DFT results

Within r2SCAN meta-GGA, hexagonal Zr3Mo2Al3B (P63/mcm) is found to have a magnetic moment of 0.00 μB/formula unit. Within HSE03, L12 Fe3Al is found to have a magnetic moment of 7.70 μB/formula unit. Within r2SCAN meta-GGA, SnTcF6 (R-3) is found to have a magnetic moment of 0.00 μB/formula unit. Within optB88-vdW, Ti2Au3 (Cmcm) (remark: another spin order may be lower) is found to have a magnetic moment of 1.59 μB/formula unit. Within MS1, orthorhombic Fe4InAl3 (Pmmm) (remark: doubtful: the cells may be in different spin or electronic states, so their differences needn't come from the stated change; another spin order may be lower) is found to have a magnetic moment of 3.41 μB/formula unit. tetragonal Ti2Co (I4/mmm) was studied in r²SCAN+SOC, where its magnetic moment equals 0.54 μB/formula unit. Within r²SCAN+rVV10, Ba2AgBi (Amm2) is found to have a magnetic moment of 0.00 μB/formula unit. rhombohedral CaSiO3 (R-3) was studied in r2SCAN meta-GGA, where its magnetic moment equals 0.00 μB/formula unit. tetragonal Cs3Na2Cl5 (P4/mmm) was studied in r²SCAN+rVV10, where its magnetic moment equals 0.00 μB/formula unit. orthorhombic Sc11Zn4Al9 (Cmmm) was studied in r2SCAN meta-GGA, where its magnetic moment equals 0.27 μB/formula unit. orthorhombic Zr4FeN2 (Cmcm) was studied in r2SCAN meta-GGA, where its magnetic moment equals 0.00 μB/formula unit. vacancy-ordered double perovskite Cs2TeCl6 was studied in r²SCAN+rVV10, where its magnetic moment equals 0.00 μB/formula unit.